hexagonal B₃Ni₇ (P6₃mc), silicon interstitial by r²SCAN (remark: with one B atom pushed out of its site) -> volume that one added Si atom takes up 14.7 Å³